First-principles data

r²SCAN+rVV10 run on In₄SbAsP₂ (Pc) finished: unit cell volume = 451.0 Å³, number of formula units Z = 2
rev-vdW-DF2 run on AlTe₃ (Cmcm) finished: cell volume = 489.7 Å³, number of formula units Z = 4
HSE06 run on MgAg₂TiS₄ (I4̄) finished: volume of the conventional unit cell = 365.3 Å³, number of atoms in the cell = 16
AM05 run on Ag₄CuNCl₂ (Immm) finished: cell volume V = 310.0 Å³, number of atoms in the cell = 16
r2SCAN run on BaIn4P2 (C2/m) finished: cell volume = 377.7 Å³, number of atoms in the cell = 14
r²SCAN+rVV10 run on Ag₂FeGaTe₄ (P4̄m2) finished: cell volume V = 236.2 Å³, number of atoms in the cell = 8
r2SCAN run on YZr₄N₆ (Cmcm) finished: unit-cell volume = 561.4 Å³, number of formula units Z = 4, volume per atom = 12.76 Å³
optPBE-vdW run on Ni₃Si₂ (R3̄m) finished: unit cell volume (hexagonal axes) = 376.0 Å³, number of formula units Z = 6, volume per atom = 12.53 Å³
r2SCAN run on Cu₂BeGeSe₄ (I4̄) finished: conventional cell volume = 324.2 Å³, number of formula units Z = 2
PBE run on Ca₂Cd₃Pb (P6₃/mmc) finished: unit cell volume (12 atoms) = 329.5 Å³
SevenNet-0 (machine-learned potential) run on IrGe₄ (P3₁21) finished: cell volume V = 269.7 Å³, number of atoms in the cell = 15
rev-vdW-DF2 run on Sn2SeTe (Pmn21) finished: volume of the unit cell = 237.9 Å³, number of formula units Z = 2
PBE+U run on Mn₂Ir₂O₇ (Fd3̄m) finished: unit-cell volume (88 atoms) = 1009 Å³
r²SCANh run on Ba₄Ta₂O₉ (P6̄2m) finished: conventional cell volume = 777.6 Å³, number of atoms in the cell = 45
r²SCAN0 run on β-NaFeO₂ finished: unit-cell volume (Z = 4) = 213.9 Å³
r²SCAN+rVV10 run on NH₄VHCl₂ (Cmcm) finished: cell volume V = 423.4 Å³, number of atoms in the cell = 36, volume per atom = 11.76 Å³
r2SCAN run on Ba₂LaSc₂AlO₈ (Pmc2₁) finished: unit cell volume = 399.8 Å³, number of formula units Z = 2
PBEsol run on ilmenite-type MgGeO₃ finished: unit cell volume (hexagonal axes, 30 atoms) = 293.4 Å³, volume per atom = 9.778 Å³
PBE run on PbCd6S7 (R3m) finished: unit cell volume (hexagonal axes) = 1149 Å³, number of atoms in the cell = 42
PBE run on Co (Fm3̄m) finished: cell volume V = 43.90 Å³, number of atoms in the cell = 4
PBEsol run on MgZn₃STe₃ (Amm2) finished: unit-cell volume = 429.3 Å³, number of formula units Z = 2
PBEsol run on Ca₂RhNi₂ (Immm) finished: conventional cell volume = 179.1 Å³, number of formula units Z = 2
PET-MAD (a learned potential that was trained on r²SCAN), at its own relaxed structure and not DFT's run on CdCl₂ (R3̄m) finished: unit cell volume (hexagonal axes) = 232.6 Å³, number of formula units Z = 3
r2SCAN run on CsAs2Cl7 (Pnma) finished: unit cell volume = 1281 Å³, number of formula units Z = 4